{"compound": "BaLaTiMoO₆", "space_group": "No. 12", "method": "DFT-r2SCAN", "theoretical density [g/cm³]": 6.64, "cohesive energy [eV atom⁻¹]": 6.46}
{"compound": "Li4Cu2AlSn", "space_group": "P-4m2", "method": "DFT-r2SCAN", "optical transmission window width above the lowest-energy plasmon [eV]": 0.00, "width of the photon-energy range with indefinite permittivity [eV]": 0.00, "CIELAB chroma": 76, "L* value": 90, "a* value": -10, "b* component in CIE L*a*b* color space": 75}